According to PBEsol+DMFT, Mo (space group Im-3m) (+1.6% biaxial strain in the (111) plane) has a Sommerfeld parameter γ of 1.566 mJ/(mol K²). When unstrained Mo (Im-3m) is measured, the Sommerfeld coefficient is 1.83 mJ/(mol K²) (natural isotopic composition).

At the r²SCAN level, Gd2MgTl (space group Fm-3m) shows a hull distance of 11 meV per atom, a cohesion energy of 3.28 eV atom⁻¹, a DOS at E_F of 0.17 per eV per atom, an unenhanced Sommerfeld coefficient γ of 1.60 mJ/(mol K²), a D_calc of 8.20 g/cc and a SOC-corrected formation energy of -0.344 eV atom⁻¹.

At the r²SCAN level, MgBeSe2 (space group Cm) shows a C_V,m at 50 K of 21.6 J/(mol K), a C_V,m at 100 K of 46.8 J/(mol K), a C_V,m at 200 K of 75.2 J/(mol K), a C_V,m at 298 K of 86.4 J/(mol K), a C_V,m at 600 K of 96.0 J/(mol K) and a C_V,m at 1000 K of 98.4 J/(mol K).

According to r²SCAN, V2AsN (space group P6_3/mmc) has a hull distance of 145 meV per atom, a cohesion energy of 5.11 eV atom⁻¹, a DOS at E_F of 0.87 per eV per atom, an unenhanced Sommerfeld coefficient γ of 8.16 mJ/(mol K²) and a D_calc of 6.63 g/cc.

According to r²SCAN, Sc2HfPt3Ge3 (space group Amm2) has a hull distance of 85 meV per atom, a cohesion energy of 5.83 eV atom⁻¹, a DOS at E_F of 0.59 per eV per atom, an unenhanced Sommerfeld coefficient γ of 12.60 mJ/(mol K²), a D_calc of 11.65 g/cc and a SOC-corrected formation energy of -1.024 eV atom⁻¹.

According to r²SCAN, NbPdPt2 (space group Pmmn) has a hull distance of 0.0 meV per atom, a cohesion energy of 6.16 eV atom⁻¹, a DOS at E_F of 0.45 per eV per atom, an unenhanced Sommerfeld coefficient γ of 4.24 mJ/(mol K²), a D_calc of 15.79 g/cc and a SOC-corrected formation energy of -0.668 eV atom⁻¹.

According to r²SCAN, Mg6GaSn (space group P4/mmm) has a hull distance of 48 meV per atom, a cohesion energy of 2.16 eV atom⁻¹, a DOS at E_F of 0.35 per eV per atom, an unenhanced Sommerfeld coefficient γ of 6.64 mJ/(mol K²), a D_calc of 3.28 g/cc and a SOC-corrected formation energy of -0.112 eV atom⁻¹.

At the PBEsol+DMFT level, Sn2TiS3Te3 (space group P3m1) shows a Sommerfeld parameter γ of 6.714 mJ/(mol K²).

According to PBEsol+DMFT, alpha-Sr2VO4 (space group I4/mmm) has a Sommerfeld parameter γ of 33.838 mJ/(mol K²).

At the PET-OMat, harmonic, at constant volume, on a structure that the potential relaxed and DFT didn't level, Y2TiN2 (space group Cmm2) shows a lattice specific heat C_v at 298 K (harmonic phonons, ML potential) of 105.0 J/(mol K).

At the PBEsol+DMFT level, WPd2 (space group Immm) shows a Sommerfeld parameter γ of 3.882 mJ/(mol K²).

According to r²SCAN, Sr2Pd4AuSn3 (space group P-4m2) has a hull distance of 34 meV per atom, a cohesion energy of 4.01 eV atom⁻¹, a DOS at E_F of 0.45 per eV per atom, an unenhanced Sommerfeld coefficient γ of 10.7 mJ/(mol K²), a D_calc of 8.40 g/cc and a SOC-corrected formation energy of -0.691 eV atom⁻¹.

According to r2SCAN+rVV10, ThSbSe (space group P4/nmm) has a hull distance of 26 meV per atom, a cohesion energy of 5.42 eV atom⁻¹, a DOS at E_F of 0.43 per eV per atom, an unenhanced Sommerfeld coefficient γ of 3.06 mJ/(mol K²), a D_calc of 9.02 g/cc and a SOC-corrected formation energy of -1.462 eV atom⁻¹.

According to r²SCAN, Sc7Sb2Te2 (space group Imm2) has a hull distance of 69 meV per atom, a cohesion energy of 4.36 eV atom⁻¹, a DOS at E_F of 0.69 per eV per atom, an unenhanced Sommerfeld coefficient γ of 17.8 mJ/(mol K²), a D_calc of 5.14 g/cc and a SOC-corrected formation energy of -0.915 eV atom⁻¹.

At the r²SCAN level, ScHf2NbN4 (space group P2/m) shows a hull distance of 74 meV per atom, a cohesion energy of 7.11 eV atom⁻¹, a DOS at E_F of 0.32 per eV per atom, an unenhanced Sommerfeld coefficient γ of 6.00 mJ/(mol K²), a D_calc of 10.12 g/cc and a SOC-corrected formation energy of -1.820 eV atom⁻¹.

At the PBEsol+DMFT level, NbZrCN (space group R3m) shows a Sommerfeld parameter γ of 3.500 mJ/(mol K²).

At the r²SCAN level, Rb4K3Au3O2 (space group Immm) shows a C_V,m at 50 K of 190 J/(mol K), a C_V,m at 100 K of 246 J/(mol K), a C_V,m at 200 K of 281 J/(mol K), a C_V,m at 298 K of 290 J/(mol K), a C_V,m at 600 K of 298 J/(mol K) and a C_V,m at 1000 K of 299 J/(mol K).

According to r²SCAN, Mg8PdAu2 (space group C2/m) has a hull distance of 32 meV per atom, a cohesion energy of 2.67 eV atom⁻¹, a DOS at E_F of 0.32 per eV per atom, an unenhanced Sommerfeld coefficient γ of 8.2 mJ/(mol K²), a D_calc of 5.44 g/cc and a SOC-corrected formation energy of -0.438 eV atom⁻¹.

At the r2SCAN+rVV10 level, Tl3Mg2SbTe6 (space group C2/m) shows a hull distance of 45 meV per atom, a cohesion energy of 2.85 eV atom⁻¹, a DOS at E_F of 0.49 per eV per atom, an unenhanced Sommerfeld coefficient γ of 13.8 mJ/(mol K²), a D_calc of 7.04 g/cc and a SOC-corrected formation energy of -0.454 eV atom⁻¹.

At the r²SCAN level, TiCo4Ga (space group F-43m) shows a hull distance of 178 meV per atom, a cohesion energy of 4.57 eV atom⁻¹, a DOS at E_F of 1.36 per eV per atom, an unenhanced Sommerfeld coefficient γ of 19.26 mJ/(mol K²) and a D_calc of 7.93 g/cc.

At the r²SCAN level, Li2CuUSe4 (space group P2/m) shows a hull distance of 76 meV per atom, a cohesion energy of 3.95 eV atom⁻¹, a DOS at E_F of 0.34 per eV per atom, an unenhanced Sommerfeld coefficient γ of 6.40 mJ/(mol K²), a D_calc of 6.19 g/cc and a SOC-corrected formation energy of -1.139 eV atom⁻¹.

According to PBEsol+DMFT, YScTi (space group I4mm) (on the lattice of YScZr) has a Sommerfeld parameter γ of 15.093 mJ/(mol K²).

According to PBEsol+DMFT, VSnS2Se2 (space group P-3m1) has a Sommerfeld parameter γ of 26.292 mJ/(mol K²).

According to PBEsol+DMFT, Nb2B3 (space group Imm2) has a Sommerfeld parameter γ of 7.520 mJ/(mol K²).